| crystal | space group | method | remark | magnetic moment [μB per formula unit] |
|---|---|---|---|---|
| BaPt | Cmcm | DFT (r2SCAN) | - | 0.00 |
| Ca4VO5 | R-3m | DFT (r2SCAN) | - | 0.00 |
| V2SnPtS8 | P3m1 | PBEsol+U+SOC | another spin order may be lower | 2.00 |
| CrFe5Zn2 | I4/mmm | DFT (r2SCAN) | doubtful: it relaxed to a cell whose proportions differ from the given one's by over 8%; another spin order may be lower | 9.61 |
| Bi8Se3 | R-3m | optB86b-vdW | - | 0.00 |
| CdZnGa3As3S2 | Pmn2_1 | DFT (r2SCAN) | - | 0.00 |
| TaPtSn | F-43m | DFT (PBE) | - | 0.55 |
| brownmillerite-type Sr2MnGaO5 | - | DFT (r2SCAN) | other calculations of this phase find no net moment | 4.00 |